Computed values

AgBiOS (#129) | r2SCAN with spin–orbit coupling (remark: The undoped crystal's own electrons and holes change the coefficient by 10 μV/K or more up to 10¹⁸ per cm³ at 600 K and up to 10¹⁹ at 900 K, and the second set's often at heavier doping and lower temperature too. Those values, of which some even have their sign reversed, hang on the gap, and on giving electrons and holes the same relaxation time. r2SCAN usually makes a gap too narrow. HSE06 gives these bands a gap of 1.12 eV) | ni(600 K) 7.5e+16 cm^-3 | ni(900 K) 1.5e+18 cm^-3
ReTe2 (#2) | HSE06 with spin–orbit coupling | ni(600 K) 7.4e+16 cm^-3 | ni(900 K) 2e+18 cm^-3
Ag3BiS3 (#161) | r2SCAN with spin–orbit coupling (remark: The undoped crystal's own electrons and holes change the coefficient by 10 μV/K or more up to 10¹⁸ per cm³ at 900 K, and the second set's often at heavier doping and lower temperature too. Those values hang on the gap, and on giving electrons and holes the same relaxation time. r2SCAN usually makes a gap too narrow. HSE06 gives these bands a gap of 1.28 eV) | ni(600 K) 3.2e+16 cm^-3 | ni(900 K) 8.1e+17 cm^-3
Sr3InP3 (#62) | HSE06 with spin–orbit coupling | ni(900 K) 1.1e+16 cm^-3
BaCaAg2P2 (#164) | r2SCAN with spin–orbit coupling (remark: The undoped crystal's own electrons and holes change the coefficient by 10 μV/K or more up to 10¹⁹ per cm³ at 600 K and up to 10¹⁹ at 900 K, and the second set's often at heavier doping and lower temperature too. Those values hang on the gap, and on giving electrons and holes the same relaxation time. r2SCAN usually makes a gap too narrow. HSE06 gives these bands a gap of 0.55 eV) | ni(300 K) 1.1e+17 cm^-3 | ni(600 K) 4.1e+18 cm^-3 | ni(900 K) 1.8e+19 cm^-3
Ge2TeSe (R-3m) | r2SCAN with spin–orbit coupling (remark: The undoped crystal's own electrons and holes change the coefficient by 10 μV/K or more up to 10¹⁸ per cm³ at 600 K and up to 10¹⁹ at 900 K, and the second set's often at heavier doping and lower temperature too. Those values hang on the gap, and on giving electrons and holes the same relaxation time. r2SCAN usually makes a gap too narrow. HSE06 gives these bands a gap of 0.44 eV) | ni(300 K) 5.8e+16 cm^-3 | ni(600 K) 1.8e+18 cm^-3 | ni(900 K) 1.1e+19 cm^-3
Ba2ZnBiSb (#36) | r2SCAN with spin–orbit coupling (remark: The undoped crystal's own electrons and holes change the coefficient by 10 μV/K or more up to 10¹⁸ per cm³ at 300 K, up to 10¹⁹ at 600 K and up to 10¹⁹ at 900 K, and the second set's often at heavier doping and lower temperature too. Those values, of which some even have their sign reversed, hang on the gap, and on giving electrons and holes the same relaxation time. r2SCAN usually makes a gap too narrow. HSE06 gives these bands a gap of 0.25 eV) | ni(300 K) 1.3e+17 cm^-3 | ni(600 K) 2.1e+18 cm^-3 | ni(900 K) 9.2e+18 cm^-3
Ag2CuVTe4 (P-42m) | r2SCAN with spin–orbit coupling (remark: The undoped crystal's own electrons and holes change the coefficient by 10 μV/K or more up to 10¹⁸ per cm³ at 600 K and up to 10¹⁹ at 900 K, and the second set's often at heavier doping and lower temperature too. Those values hang on the gap, and on giving electrons and holes the same relaxation time. r2SCAN usually makes a gap too narrow) | ni(300 K) 1.2e+15 cm^-3 | ni(600 K) 9.7e+17 cm^-3 | ni(900 K) 1.3e+19 cm^-3
ScSbSe3 (P21/m) | r2SCAN with spin–orbit coupling (remark: The undoped crystal's own electrons and holes change the coefficient by 10 μV/K or more up to 10¹⁸ per cm³ at 900 K, and the second set's often at heavier doping and lower temperature too. Those values hang on the gap, and on giving electrons and holes the same relaxation time. r2SCAN usually makes a gap too narrow. HSE06 gives these bands a gap of 1.08 eV) | ni(600 K) 4.2e+16 cm^-3 | ni(900 K) 9.3e+17 cm^-3
Bi2ZnPdO6 (#146) | r2SCAN with spin–orbit coupling (remark: The undoped crystal's own electrons and holes change the coefficient by 10 μV/K or more up to 10¹⁸ per cm³ at 600 K and up to 10¹⁹ at 900 K, and the second set's often at heavier doping and lower temperature too. Those values, of which some even have their sign reversed, hang on the gap, and on giving electrons and holes the same relaxation time. r2SCAN usually makes a gap too narrow. HSE06 gives these bands a gap of 1.74 eV) | ni(600 K) 6.3e+16 cm^-3 | ni(900 K) 2.3e+18 cm^-3
Zn2GeSiAs4 (#82) | HSE06 with spin–orbit coupling | ni(900 K) 9.7e+15 cm^-3
AlPSe4 (P-42c) | r2SCAN with spin–orbit coupling | ni(900 K) 1.6e+15 cm^-3